Y4MgP3 (space group P63/mmc) by r2SCAN meta-GGA → magnetic moment per atom 0.10 μ_B/atom
Ta$_2$BCl$_2$ (space group P-3m1) by r²SCAN+rVV10 → magnetic moment per atom 0.00 μ_B/atom
RaAgAs (space group P4/nmm) by r²SCAN+rVV10 → magnetic moment per atom 0.00 μ_B/atom
Co$_5$S$_4$ (space group P-43m) by r2SCAN meta-GGA → magnetic moment per atom 0.78 μ_B/atom
BaPtCd2 (space group Cmcm) by r2SCAN meta-GGA → magnetic moment per atom 0.00 μ_B/atom
LiMgI$_3$ (space group R-3) by r²SCAN+rVV10 → magnetic moment per atom 0.00 μ_B/atom
MoSi2-type Ti$_2$Zn by r2SCAN meta-GGA → magnetic moment per atom 0.00 μ_B/atom
HfCu2P2 (space group P-3m1) by HSE06 hybrid DFT → magnetic moment per atom 0.00 μ_B/atom
Ho$_2$AlGe$_2$ (space group Immm) by r2SCAN meta-GGA (remark: 4f moments left out) → magnetic moment per atom 0.00 μ_B/atom
LiAlS2 (space group Pmc21) by r2SCAN meta-GGA → magnetic moment per atom 0.00 μ_B/atom
CrF$_3$ (chromic fluoride) (space group Cmcm) by r²SCAN+U → magnetic moment per atom 0.00 μ_B/atom
BiAsBr5Cl (space group P-1) by PBE+D3 → magnetic moment per atom 0.00 μ_B/atom
LiLuO$_2$ (space group Fd-3m) by HSE06 hybrid DFT → magnetic moment per atom 0.00 μ_B/atom
ZnNiF$_6$ (space group R-3) by r2SCAN meta-GGA → magnetic moment per atom 0.00 μ_B/atom
K$_2$Cu$_2$SnTe$_4$ (space group Fmm2) by r²SCAN+rVV10 → magnetic moment per atom 0.00 μ_B/atom
Li$_4$SrGe$_2$O$_7$ (space group Cc) by r2SCAN meta-GGA → magnetic moment per atom 0.00 μ_B/atom